Calculated properties

compound & symmetry & measured & functional & remark & result \\
\hline
monoclinic CsHHf20Te8 & Pm & - & r2SCAN+rVV10 & - & D_calc 9.47 g/cm³; formation energy ΔE_cp relative to the most competing phases 43 meV per atom; energy of cohesion 5.73 eV atom⁻¹; DOS at E_F 0.50 per eV per atom \\
amorphous zinc silicon boron oxide (Si/(Zn+Si+B) = 0.33, B/(Zn+Si+B) = 0.27) & - & - & r2SCAN+rVV10 & a learned potential made the glass & material density 3.296 g/cm³; Young's modulus 61.936 GPa; avg. CN of cations 3.841; avg. bond length 1.729 Å; formation energy relative to the pure elements -2.374 eV atom⁻¹ \\
orthorhombic Ba2CuFeO6Pb2 & Pnc2 & - & r2SCAN+U & - & D_calc 7.39 g/cm³; formation energy ΔE_cp relative to the most competing phases 8 meV per atom \\
Tc5Si3 & I4/mcm & Tc5Si3 (phase not stated): density = 8.968 g/cm³ (X-ray) & r²SCAN & - & D_calc 8.97 g/cm³; formation energy ΔE_cp relative to the most competing phases 24 meV per atom; energy of cohesion 6.09 eV atom⁻¹; DOS at E_F 0.82 per eV per atom \\
hexagonal BiHgRb & P63/mmc & - & r2SCAN+rVV10 & - & D_calc 7.14 g/cm³; formation energy ΔE_cp relative to the most competing phases -23 meV per atom; energy of cohesion 1.75 eV atom⁻¹; DOS at E_F 0.06 per eV per atom \\
monoclinic Ga2GeMn2Y2 & C2/m & - & r²SCAN & - & D_calc 6.352 g/cm³; average distance from each atom to its closest neighbor 2.485 Å; cell length a 11.10 Å; b 3.936 Å; c 7.525 Å; interaxial angle β in the conventional cell 127.4 ° \\
SrLaMnSbO6 & Pc & - & r2SCAN+U & - & D_calc 6.25 g/cm³; formation energy ΔE_cp relative to the most competing phases -23 meV per atom \\
orthorhombic AlBi3Ga3P & Pmm2 & - & r²SCAN & - & D_calc 6.481 g/cm³; average distance from each atom to its closest neighbor 2.564 Å; cell length a 4.310 Å; b 8.680 Å; c 6.123 Å; Bi–neighbour distance averaged over the 4 closest atoms 2.727 Å \\
amorphous Si67Y26Ti7 oxide & - & - & a learned potential & - & mass density ρ_m 3.026 g/cm³; number density of atoms 69.563 atoms/nm³; cation coordination number (average) 4.663 \\
amorphous gallium tin germanium oxide (Sn/(Ga+Sn+Ge) = 0.29, Ge/(Ga+Sn+Ge) = 0.1) & - & - & r2SCAN+rVV10 & a learned potential made the glass & material density 5.653 g/cm³; Young's modulus 113.504 GPa; avg. CN of cations 5.005; avg. bond length 1.946 Å; formation energy relative to the pure elements -1.881 eV atom⁻¹ \\
monoclinic ErO5SbZr & C2/m & - & r2SCAN+rVV10 & - & D_calc 7.18 g/cm³; formation energy ΔE_cp relative to the most competing phases 55 meV per atom \\
PX-phase O3PbTi & - & O3PbTi (tetragonal, P4mm): density = 7.94 g/cm³ (calculated from crystal structure) & r²SCAN & - & D_calc 6.84 g/cm³; formation energy ΔE_cp relative to the most competing phases 5 meV per atom; energy of cohesion 5.74 eV atom⁻¹ \\
amorphous tantalum tellurium oxide (Ta/(Ta+Te) = 0.48) & - & - & r2SCAN+rVV10 & a learned potential made the glass & material density 6.457 g/cm³; Young's modulus 70.041 GPa; avg. CN of cations 4.837; avg. bond length 1.959 Å; formation energy relative to the pure elements -2.096 eV atom⁻¹ \\
LaLuGeN2O2 & P3m1 & - & r²SCAN & - & D_calc 6.392 g/cm³; average distance from each atom to its closest neighbor 2.012 Å; cell length a 3.828 Å; c 9.143 Å; avg. NN distance at the Lu site (7 neighbors) 2.391 Å \\
trigonal Mn3S4Se2 & P3m1 & - & r2SCAN+rVV10 & - & D_calc 4.34 g/cm³ \\
monoclinic CuLaSe2 & P21/c & density = 6.65 g/cm³ (monoclinic, X-ray) & r²SCAN & - & D_calc 6.40 g/cm³; formation energy ΔE_cp relative to the most competing phases -17 meV per atom; energy of cohesion 4.76 eV atom⁻¹ \\